First-principles data

Task: estimate the r2SCAN+rVV10 result for CeSe₄Br₆ (space group P-1).
Answer: unit cell volume (Z = 1) 353.4 Å³

Task: estimate the r2SCAN+rVV10 result for Hg₄TeSeS₂ (space group I-42m).
Answer: unit cell volume 457.4 Å³ and number of formula units Z 2

Task: estimate the r²SCAN result for Sc6GeSe5 (space group C2/m).
Answer: unit cell volume (24 atoms) 493.4 Å³

Q: What does DFT-LDA give for V₃S₂ (space group I4/mmm)?
A: The unit cell volume (Z = 2) is 135.1 Å³.

Task: estimate the PBE+D3(BJ) result for CaZnO₂ (space group I4₁/amd).
Answer: unit cell volume (16 atoms) 189.9 Å³ and volume per atom 11.87 Å³

Q: What does MACE-MPA-0 (machine-learned potential) give for Ga₃P₂As (space group P3m1)?
A: The unit cell volume (6 atoms) is 130.6 Å³ and the volume per atom is 21.76 Å³.

Task: estimate the MACE-MPA-0 (machine-learned potential) result for GeSiC2 (space group P3m1).
Answer: unit cell volume 91.64 Å³ and number of atoms in the cell 8

Task: estimate the GGA-PBEsol result for TiP-type hafnium phosphide (space group P6₃/mmc).
Answer: unit cell volume (Z = 4) 140.1 Å³ and volume per atom 17.51 Å³

Q: What does GGA-PBEsol give for Rb₂CaCl₂Br₂ (space group I4/mmm)?
A: The unit cell volume (14 atoms) is 479.6 Å³ and the volume per atom is 34.25 Å³.

Task: estimate the r²SCAN result for Cd₂Zn₃Se₄Te (space group Imm2).
Answer: unit cell volume 523.9 Å³ and number of formula units Z 2

Q: What does r²SCAN give for KGd₂Cl₄ (space group C2/m)?
A: The unit cell volume is 756.8 Å³ and the number of formula units Z is 4.

Q: What does r2SCAN+rVV10 give for V₃MoSe₂Te₆ (space group P3m1)?
A: The unit cell volume is 293.4 Å³ and the number of formula units Z is 1.